With r2SCAN+U, we obtain for CoMn4O8 in C2/m, #12 (calculated at 300 K) a lattice thermal conductivity of 10 W/(m K), an isotopically pure lattice thermal conductivity of 11 W/(m K), a lattice thermal conductivity in 100 nm grains of 7.4 W/(m K), a lattice thermal diffusivity of 3.9 mm²/s, an isochoric heat capacity of 2.67 MJ/(m³ K) and a heat capacity weighted anharmonic linewidth percent of frequency of 1.4.

Calculations on Cu3Se2TaTe2 in Cmm2, #35 (calculated at 600 K) with r2SCAN+rVV10 yield a lattice thermal conductivity (a) of 2.4 W/(m K), a lattice thermal conductivity (b) of 2.2 W/(m K) and a lattice thermal conductivity (c) of 2.2 W/(m K).